DFT results

With r2SCAN with HSE06 band edges, we obtain for an oxygen atom occupying a nitrogen lattice site in Li₂CN₂ (I4/mmm, no. 139) a unpaired electrons (charge +1) of 0.00, a unpaired electrons (charge 0) of 1 and a unpaired electrons (charge -1) of 0.00.
Calculations on ordered Zr₁.₅Ti₀.₅Zn (P4/mmm, no. 123) with DFT (r2SCAN) yield a log moment slope with log volume of 0.83 and a hydrostatic bulk modulus of 105 GPa.
Calculations on BaCaVO(PO₄)₂(100) (P2₁/c, no. 14) (terminated by a half layer of O, with a half layer of O and O beneath, from the bulk band edges) with hybrid DFT (HSE06) yield a surface electron affinity of 4.15 eV.
With DFT (r2SCAN), we obtain for Ti₅VC₄ (C2/m, no. 12) a formation energy of -0.76 eV per atom.
With DD-r2SCANH+SOC, we obtain for ordered WS₁.₅Se₀.₅ (R3m, no. 160) a computed smallest direct gap of 1.878 eV.
Calculations on ordered Ge₀.₂Si₀.₈ (R3m, no. 160) with the study of doping limits (r2SCAN, against HSE06's band edges) yield a p-type doping limit above the valence-band top of -1.40 eV and a n-type doping limit below the conduction-band bottom of -1.51 eV.
With DFT (r2SCAN), we obtain for Na2WF6 (Immm) a density of states within about 0.2 eV of the Fermi level of 0.994 states/eV per atom, a shear modulus (Hill average) of 36.51 GPa, a Young's modulus (Hill average) of 92.74 GPa, a Poisson's ratio (Hill average) of 0.270, a longitudinal speed of sound in a polycrystal of 4.662 km/s and a transverse speed of sound in a polycrystal of 2.616 km/s.
Calculations on Li₆CuF₈ (I4/mmm, no. 139) with DFT (r2SCAN) yield a magnetisation of 0.086 T.
With DFT (r2SCAN), we obtain for Pd₇InBi₂Sb₂ (C2/m, no. 12) an electrons per atom (filled shells, Sb 5p) of 3.2 and a band centre from the Fermi level (filled shells, Sb 5p) of -3.36 eV.
With BLYP, we obtain for C15 HfCo₂ (Fd3̄m, no. 227) a spin moment of Hf of 0.11 μB and a spin moment of Co of 0.68 μB.
With r2SCAN+U+rVV10, we obtain for Na6FeBr2Cl6 (Fm-3m) a Neel temperature of 0.32 K, a mean field temperature of 0.74 K and a Curie Weiss temperature of -1.9 K.
Calculations on Sc₂ZrSnO₆ (R3, no. 146) with DFT (r2SCAN) yield a shear modulus of 55 GPa and a Young's modulus of 147 GPa.
Calculations on InGaAlSbP₄ (Pm, no. 6) with DFT (LDA) yield a density of states within about 0.4 eV of the Fermi level of 0.155 states/eV per atom and a highest zone-centre vibration of the computed cell of 408.4 cm⁻¹.
Calculations on RbTaOBr4 (C2) with r2SCAN+rVV10 yield an energy above hull of 2 meV/atom, a cohesive energy of 4.33 eV/atom, a density of 5.15 g/cm³ and a formation energy with spin-orbit coupling of -1.763 eV/atom.
With DFT (r2SCAN), we obtain for the 99Ru Mössbauer spectrum of ScNb4Ru5 (P4/mmm) a mean isomer shift against Ru metal of 0.01 mm/s.
Calculations on In3AlBi4 (P-43m) with DFT (r2SCAN) yield a volume of 36.9 Å³ per atom.